ordered Mg₀.₅Zn₀.₅S in No. 62, (001)-oriented surface, d_slab = 13.7 Å / r2SCAN meta-GGA / calculated Eg (direct): 2.846 eV
ScAu2Al in Fm-3m, (331) surface / r2SCAN+rVV10 / electron work function: 4.38 eV
MnHfBr₆ in No. 148 / PET-OMat-S (machine-learned potential) / compression modulus: 18 GPa
Pb₆S₂Te₃Se in No. 8 / DFT (PBEsol) / Hill-averaged shear modulus GH: 28.34 GPa / VRH Young's modulus: 71.59 GPa / Γ-point frequency of the computational cell's topmost phonon branch: 183.0 cm⁻¹ / enthalpy of mixing ΔH_mix from the P-3m1 end members Pb₃STe₂ and Pb₃SSe₂: 5.201 meV atom⁻¹ / ν_VRH: 0.263 / polycrystalline P-wave velocity: 3.276 km/s
Ga12TeS11 in P1 / HSE06+D3 / calculated band gap: 1.94 eV
ScInS₃ in No. 36 / r2SCAN+rVV10 / sliding barrier ΔE_slide: 3.71 meV Å⁻² / sliding barrier ΔE_slide (larger value if there are two inequivalent gaps): 3.71 meV Å⁻²
BaZnAsF in P4/nmm / r2SCAN with spin–orbit coupling (remark: The undoped crystal's own electrons and holes change the coefficient by 10 μV/K or more up to 10¹⁸ per cm³ at 600 K and up to 10¹⁹ at 900 K, and the second set's often at heavier doping and lower temperature too. Those values, of which some even have their sign reversed, hang on the gap, and on giving electrons and holes the same relaxation time. r2SCAN usually makes a gap too narrow. HSE06 gives these bands a gap of 0.91 eV) / intrinsic Seebeck coefficient at 300 K: -381 uV/K / intrinsic Seebeck coefficient at 600 K: -219 uV/K / intrinsic Seebeck coefficient at 900 K: -147 uV/K
SmB₅C in No. 99 / DFT (PBEsol) / calculated band gap: 0.00 eV
Sr2Ca(BO3)2 in R-3m, self-trapped hole / r2SCAN meta-GGA (remark: The perfect crystal gains by a distortion that a defect or a carrier set off in another calculation, so it is probably unstable at 0 K, and these numbers are for the undistorted form) / energy gain of the trapped state over the delocalized state: 0.46 eV / trap level above the valence band edge: 1.73 eV / lattice deformation energy: 1.27 eV
NaGeAs in P63mc / PBEsol on HSE06 bands with spin–orbit coupling / spherically averaged electron mobility μn (300 K): 262.2 cm² V⁻¹ s⁻¹ / μe in the basal plane at 300 K: 317.0 cm² V⁻¹ s⁻¹ / electron mobility along the c axis at 300 K: 152.7 cm² V⁻¹ s⁻¹ / hole mobility μh at 300 K (averaged over directions): 62.24 cm² V⁻¹ s⁻¹ / basal-plane μp at 300 K: 10.89 cm² V⁻¹ s⁻¹ / μh (∥ c, 300 K): 164.9 cm² V⁻¹ s⁻¹
NiAlAm3S7 in P63 / r2SCAN meta-GGA / formation energy relative to the convex hull: 18 meV atom⁻¹ / cohesion energy: 4.57 eV/atom / crystal density: 6.71 g/cc / E_form (SOC): -1.623 eV/atom
Sc4NbGa3 in I4/mmm / DFT (PBEsol) / E_f: -0.44 eV/atom
Cs2Ga2BrCl5 in P1, +1% biaxial strain in the (001) plane / HSE12s / calculated band gap: 4.86 eV
BaNd₂ZnS₅ in No. 140 / r2SCAN meta-GGA / constant-volume specific heat capacity at 298 K: 0.322 J/g·K
Ba₄In₃ in No. 166 / r2SCAN meta-GGA / saturation magnetization: 0.037 T / spin polarization at the Fermi level: -92 %
LaZr₃Al₈ in No. 156 / r2SCAN+D3(BJ) / volume per atom: 18.5 Å3/atom
LiMg₂RuH₇ in No. 194, Tb_Li defect / r2SCAN with HSE06 band edges (remark: further charges may be stable) / unpaired electron count excluding 4f shells at charge +2: 0.00 / unpaired electron count excluding 4f shells at charge +1: 1 / unpaired electron count excluding 4f shells at charge 0: 2
Li₄SmTb₃Se₈ in No. 166 / HSE06 hybrid DFT (remark: 4f levels left out) / calculated band gap: 2.26 eV
Sr2ThHfP4 in P2/m / r2SCAN+rVV10 / lightness (L*): 68 / CIELAB red-green coordinate a*: -2 / CIELAB b*: 10 / colour coordinate C* (CIELAB): 10
Ni₂AuSn₂ in No. 156, (11-20)-oriented surface, d_slab = 4.3 Å / HSE12+SOC / electronic density of states near the Fermi level (within about 0.2 eV): 0.405 states/eV per atom
Ba₂BiSb in No. 38 / r2SCAN+rVV10 / main component Vzz of the EFG tensor at Bi: 101 ×10²¹ V/m² / quadrupole asymmetry parameter for bismuth: 0.00 / Bi quadrupolar coupling magnitude: 1030 MHz / frequency of the uppermost Bi NQR line: 172 MHz / main component Vzz of the EFG tensor at Sb: 47.1 ×10²¹ V/m² / quadrupole asymmetry parameter for antimony: 0.02
Cs2MoBrCl5 in I4mm / r2SCAN+U+rVV10 shifted to the HSE06 gap / calculated optical absorption onset relative to Eg: 1.03 eV / E_onset (direct absorption, α = 10/μm): 2.87 eV / α_direct at λ = 589 nm: 0.024 per μm / ideal solar cell efficiency for a 0.5 μm thick absorber with direct absorption only: 7.1 %
BeGeN₂ in No. 33 / G0W0 from r2SCAN, with spin-orbit coupling where it matters, averaged at 300 K, over all directions / mean effective mass of conduction electrons from one-shot GW: 0.352 m_e
ordered Cd₀.₂₅Zn₀.₇₅Se in No. 115 / r2SCAN+rVV10 and r2SCAN / electron Fröhlich parameter αe: 0.375 / binding energy of the electron polaron: 11 meV / e⁻ polaron eff. mass: 0.12 m_e / hole Fröhlich coupling constant: 0.802 / binding energy E_pol of a hole polaron: 23 meV / polaron-renormalised hole mass: 0.62 m_e
BeMgHgSe3 in Cm / DFT (PBEsol) / E_f: -0.69 eV/atom
cobalt dioxide in No. 8 / r2SCAN+U+rVV10 / formation energy relative to the convex hull: 200 meV atom⁻¹ / crystal density: 5.10 g/cc
amorphous Ge24Se50Te26 / r2SCAN+rVV10 (remark: a learned potential made the glass) / static permittivity εs: 11.9
K₃NiO₂ in No. 136 / r2SCAN meta-GGA / pressure coefficient of the band gap dE_g/dP: -15.2 meV/GPa / calculated slope of Eg versus the natural logarithm of volume: 0.47 eV / calculated volume deformation potential of the minimum direct band gap: 0.25 eV / fractional change in magnetic moment per fractional change in volume: 0.18 / bulk modulus B: 31.2 GPa
Au₂InSb in No. 38 / r2SCAN meta-GGA / 5s orbital population per Sb atom (occupied states): 1.8 / Sb 5s-band center vs. EF (occupied states): -9.15 eV / 5p orbital population per Sb atom (occupied states): 3.3 / Sb 5p-band center vs. EF (occupied states): -3.62 eV
YbBi₂O₄I in No. 123 / r2SCAN meta-GGA / O quadrupolar coupling magnitude: 3.63 MHz / frequency of the uppermost O NQR line: 0.997 MHz / main component Vzz of the EFG tensor at I: 15.6 ×10²¹ V/m² / quadrupole asymmetry parameter for iodine: 0.00 / I quadrupolar coupling magnitude: 260 MHz / frequency of the uppermost I NQR line: 78.0 MHz
ScMnAl in No. 74, Vac_Sc (q = 0) defect, in the scandium-rich limit / r2SCAN meta-GGA / formation energy before relaxation: 3.17 eV / ΔM_tot: 0.0 Bohr magnetons
calcium metatantalate in No. 123 / GAM / softest optical mode frequency at q = 0 (negative if unstable): -139.6 cm⁻¹ / average electronic part of the relative permittivity: 5.160 / directionally averaged long-wavelength refractive index: 2.272 / ne − no: -0.005